* RbGeAs (#156): DFT-PBEsol softest optical mode frequency at q = 0 (negative if unstable) 72.36 1/cm
* CaAuO2 (#12), lattice fixed to that of SrAuO2: DFT-PBEsol softest optical mode frequency at q = 0 (negative if unstable) 50.61 1/cm, average electronic part of the relative permittivity 6.958, n_avg (long-wavelength limit, mean over directions) 2.638
* Na2ThAs2 (#164): MACE-MPA-0 (machine-learned potential) softest optical mode frequency at q = 0 (negative if unstable) 102.8 1/cm
* MoGeO2 (R-3m), -3% uniaxial strain along [11-20], other dimensions held: HSE12s softest optical mode frequency at q = 0 (negative if unstable) 85.93 1/cm
* SrMn2Sb2 (P-3m1): DFT-r2SCAN (remark: not the ground state; doubtful: it relaxed to a cell whose proportions differ from the given one's by over 8%) softest optical mode frequency at q = 0 (negative if unstable) 62.11 1/cm
* Zr3N2 (#166), ε_[1-100] = -1.2%, uniaxial: DFT-r2SCAN softest optical mode frequency at q = 0 (negative if unstable) 102.7 1/cm
* ordered Mg0.5Zn1.5Ni (#191), lattice fixed to that of MgPd2Zn3: DFT-PBEsol softest optical mode frequency at q = 0 (negative if unstable) 60.56 1/cm
* Cs2ZrCl6 (#164), uniaxial [1-100] strain of +1.5%, laterally clamped: PET-OMAD-S (machine-learned potential) softest optical mode frequency at q = 0 (negative if unstable) 40.20 1/cm
* ordered Mg0.4Cd0.4Hg0.2Te (#160), external pressure of 1.5 GPa: PET-MAD-S 1.6 (machine-learned potential) softest optical mode frequency at q = 0 (negative if unstable) 17.33 1/cm
* In5As4Sb (I-4m2): PET-OMat-S (machine-learned potential) softest optical mode frequency at q = 0 (negative if unstable) 36.83 1/cm, direction-averaged lattice contribution to the thermal conductivity at 300 K 9.695 W/(m K), lattice thermal conductivity perpendicular to the c axis at 300 K 10.96 W/(m K), lattice thermal conductivity (κxx + κyy + κzz)/3 at 300 K with one isotope per element 9.711 W/(m K)
* PSeBr (R3m): r2SCAN+D3(BJ) softest optical mode frequency at q = 0 (negative if unstable) 87.97 1/cm
* MoSeTe (#164): BEEF-vdW softest optical mode frequency at q = 0 (negative if unstable) 13.01 1/cm
* Sr2PtZn (#38): DFT-PBEsol softest optical mode frequency at q = 0 (negative if unstable) 77.38 1/cm
* CaCo2Si2 (#139): MACE-MPA-0 (machine-learned potential) softest optical mode frequency at q = 0 (negative if unstable) 171.2 1/cm
* SrAuP (P-6m2): PET-MAD-S 1.6 (machine-learned potential) softest optical mode frequency at q = 0 (negative if unstable) 47.99 1/cm
* Ba2Sr2P2O (I4/mmm), -1% biaxial strain in the (001) plane: DFT-r2SCAN softest optical mode frequency at q = 0 (negative if unstable) 58.37 1/cm
* PbSe (P4/nmm): r2SCAN+rVV10 softest optical mode frequency at q = 0 (negative if unstable) 49.73 1/cm
* K3In2I5 (#139): PET-OMat-S (machine-learned potential) softest optical mode frequency at q = 0 (negative if unstable) 13.77 1/cm
* AlBN2 (#160): DFT-PBEsol softest optical mode frequency at q = 0 (negative if unstable) 300.7 1/cm, direction-averaged lattice contribution to the thermal conductivity at 300 K 31.66 W/(m K), lattice thermal conductivity perpendicular to the c axis at 300 K 27.53 W/(m K), lattice thermal conductivity (κxx + κyy + κzz)/3 at 300 K with one isotope per element 32.04 W/(m K)
* TiAu2In (P4/mmm): DFT-r2SCAN softest optical mode frequency at q = 0 (negative if unstable) 59.02 1/cm
* CaNi2Zn2 (#139): PET-OMat-S (machine-learned potential) softest optical mode frequency at q = 0 (negative if unstable) 98.05 1/cm
* C16H10O4S10 (#2), external pressure of 2 GPa: r2SCAN+D3(BJ) softest optical mode frequency at q = 0 (negative if unstable) 38.43 1/cm
* PtO2F2 (#2): rVV10 softest optical mode frequency at q = 0 (negative if unstable) 104.4 1/cm
* YPdZnGe2 (I-4m2): DFT-r2SCAN softest optical mode frequency at q = 0 (negative if unstable) 46.15 1/cm